First-principles data

BaMgCu (P4/nmm, #129), biaxially strained by +2% in the (001) plane by r2SCAN meta-GGA → DOS within ~0.2 eV of EF 0.759 states/eV per atom, average in-plane stress (tensile positive) 0.399 GPa
TaTe5 (Cmcm, #63), two-dimensional structure, 2-layer slab by r2SCAN+D3(BJ)-ATM → DOS within ~0.2 eV of EF 0.424 states/eV per atom
KSnS2 (R-3m) by DFT-LDA → DOS within ~0.2 eV of EF 0.779 states/eV per atom, average Fermi velocity 2.318 10⁵ m/s, Voigt–Reuss–Hill shear modulus 18.65 GPa, Hill Young's modulus EH 49.03 GPa, elastic stiffness c11 63.46 GPa, elastic stiffness c12 29.65 GPa
Hf3Sb (Pm-3m, #221) by HSE06 hybrid DFT → DOS within ~0.2 eV of EF 0.858 states/eV per atom, average Fermi velocity 3.334 10⁵ m/s
LaZrPd6 (P4/mmm, #123), ε_[100] = -0.75%, uniaxial by HSE06 hybrid DFT → DOS within ~0.2 eV of EF 0.160 states/eV per atom
PtPd3Ga4 (R3, #146) by DFT (PBEsol) → DOS within ~0.2 eV of EF 0.241 states/eV per atom
Ge5C (P3m1, #156) by DFT (PBEsol) → DOS within ~0.2 eV of EF 0.102 states/eV per atom, direction-averaged ωp 1.594 eV, basal-plane Drude plasma energy ħω_p 1.884 eV, c-axis Drude plasma frequency 0.727 eV, bulk resistivity × MFP, directional mean 104.0 10⁻¹⁶ Ω m², product of resistivity and electron mean free path in the ab plane 77.15 10⁻¹⁶ Ω m²
Hf4InGa (C2/m, #12) by r2SCAN+SOC → DOS within ~0.2 eV of EF 0.536 states/eV per atom
Pd3Cu7 (C2/m, #12), ε_[001] = +1.2%, uniaxial by DFT-LDA → DOS within ~0.2 eV of EF 0.318 states/eV per atom
Ti2PdZn (I4/mmm, #139) by r2SCAN meta-GGA → DOS within ~0.2 eV of EF 1.122 states/eV per atom, average Fermi velocity 3.790 10⁵ m/s, direction-averaged ωp 5.862 eV, basal-plane Drude plasma energy ħω_p 6.048 eV, c-axis Drude plasma frequency 5.469 eV, bulk resistivity × MFP, directional mean 6.348 10⁻¹⁶ Ω m²
YZr2Cu (P4mm, #99) by MS-PBEl → DOS within ~0.2 eV of EF 1.028 states/eV per atom, average Fermi velocity 2.316 10⁵ m/s
Ti3HfNb2GeSi2 (Amm2, #38) by mTASK → DOS within ~0.2 eV of EF 0.300 states/eV per atom
1T-hafnium(IV) telluride (P-3m1, #164), two-dimensional structure, 1-layer by DFT-LDA → DOS within ~0.2 eV of EF 0.282 states/eV per atom
Sr3CaZn2 (P4mm), (110) surface, 8.1 Å film by r2SCAN meta-GGA (remark: doubtful) → DOS within ~0.2 eV of EF 0.910 states/eV per atom
B19 VPt (Pmma) by MGGAC → DOS within ~0.2 eV of EF 1.017 states/eV per atom, average Fermi velocity 3.231 10⁵ m/s
(111)-oriented Ti3Ga surface (Pm-3m, #221), film 6.9 angstroms in thickness by WC → DOS within ~0.2 eV of EF 1.928 states/eV per atom
Cu2Ir (Cmcm, #63) by vdW-DF3-opt1 → DOS within ~0.2 eV of EF 0.885 states/eV per atom
Rh3Zn2In (P4/mmm) by HSE12s → DOS within ~0.2 eV of EF 0.294 states/eV per atom
BaLaPd2P2 (P-3m1), -3.6% biaxial strain in the (0001) plane, other dimensions held by HSE06 hybrid DFT → DOS within ~0.2 eV of EF 0.176 states/eV per atom
Y3SnC (Pm-3m, #221) by WC → DOS within ~0.2 eV of EF 0.427 states/eV per atom
NbMoSe3Te (P3m1, #156), biaxially strained by -3% in the (0001) plane by r2SCAN meta-GGA → DOS within ~0.2 eV of EF 0.562 states/eV per atom
TaAu6Sb (P4/mmm) by DFT (PBEsol) → DOS within ~0.2 eV of EF 0.729 states/eV per atom, Voigt–Reuss–Hill shear modulus 11.81 GPa, Hill Young's modulus EH 34.50 GPa, elastic stiffness c11 169.9 GPa, elastic stiffness c12 143.2 GPa, elastic stiffness c13 134.0 GPa
(100)-oriented Mn2Pd3Au6 surface (C2/m, #12), film 8.6 angstroms in thickness by optPBE-vdW → DOS within ~0.2 eV of EF 0.419 states/eV per atom, electron spin polarization in an energy window around EF -22.06 %, maximum local spin moment 4.079 μB
Pb2GeHgTe4 (Cmmm, #65), at the lattice parameters of Pb2SnHgTe4 by vdW-DF-C09 → DOS within ~0.2 eV of EF 0.323 states/eV per atom
TiMoReS6 (Cm, #8), P = 3 GPa by HISS → DOS within ~0.2 eV of EF 0.103 states/eV per atom
SrAg5 (P6/mmm, #191), ε_biax = +3% in the (11-20) plane, all other strains zero by HSE06 hybrid DFT → DOS within ~0.2 eV of EF 0.331 states/eV per atom, energy difference ΔE with respect to the unstrained lattice 15.54 meV atom⁻¹, average in-plane stress (tensile positive) 3.396 GPa
HfIrSi (P-62m) by r2SCAN meta-GGA → DOS within ~0.2 eV of EF 0.404 states/eV per atom
MnRhPtGa (F-43m), on the lattice of MnRhPtAl by WC → DOS within ~0.2 eV of EF 0.552 states/eV per atom, average Fermi velocity 4.220 10⁵ m/s, electron spin polarization in an energy window around EF -16.72 %, maximum local spin moment 3.686 μB
GaAlNSb (P-4m2) by optB88-vdW → DOS within ~0.2 eV of EF 0.336 states/eV per atom
MgIrGa (I4mm), +2% biaxial strain in the (001) plane by rSCAN → DOS within ~0.2 eV of EF 0.443 states/eV per atom, average Fermi velocity 3.538 10⁵ m/s
In3Te4 (R-3m), -0.75% uniaxial strain along [1-100] by DFT-LDA → DOS within ~0.2 eV of EF 0.240 states/eV per atom, energy difference ΔE with respect to the unstrained lattice 0.298 meV atom⁻¹, tension-positive uniaxial stress -0.449 GPa
MnFe7 (Cmmm, #65) by DFT-LDA → DOS within ~0.2 eV of EF 0.958 states/eV per atom, electron spin polarization in an energy window around EF 44.63 %, maximum local spin moment 2.263 μB